Simulation summary

crystal  space group  method  remark  result
CuAgCo<sub>2</sub>  #139  EAM (force field)  doubtful: it relaxed to a cell whose proportions differ from the given one's by over 8%  unit-cell volume 104.5 Å³; number of formula units Z 2
ordered W<sub>0.8</sub>Mo<sub>0.2</sub>N  #187  PBE  -  unit-cell volume 102.8 Å³; number of atoms in the cell 10; volume per atom 10.28 Å³
CsTlI2  No. 164  PBE  -  unit-cell volume 209.9 Å³; number of formula units Z 1; volume per atom 52.49 Å³
FeSiO3  C2/c  PBE+U  -  unit-cell volume (40 atoms) 469.2 Å³
Mo<sub>2</sub>NpLiO<sub>8</sub>  #5  r2SCAN  -  unit-cell volume (Z = 2) 312.5 Å³
Cu<sub>2</sub>CsI<sub>3</sub>  #63  PBEsol  -  unit-cell volume (24 atoms) 800.6 Å³
Cd<sub>3</sub>SnSTe<sub>3</sub>  #156  mBEEF  -  unit-cell volume 273.9 Å³; number of formula units Z 1
Ge<sub>2</sub>Sb<sub>2</sub>STe<sub>4</sub>  #160  rev-vdW-DF2  -  unit-cell volume (hexagonal axes) 784.5 Å³; number of atoms in the cell 27
Na<sub>2</sub>FrAsSe<sub>4</sub>  #121  r²SCAN+D3(BJ)  -  unit-cell volume (16 atoms) 513.7 Å³
zincblende lanthanum nitride  -  PBEsol  -  unit-cell volume (Z = 4) 170.6 Å³; volume per atom 21.33 Å³
LuS (lutetium monosulfide)  #194  PET-MAD-S 1.6 (machine-learned potential)  -  unit-cell volume 79.57 Å³; number of atoms in the cell 4
Mo<sub>3</sub>Nb<sub>6</sub>Ti  #11  r2SCAN  -  unit-cell volume (20 atoms) 342.0 Å³; volume per atom 17.10 Å³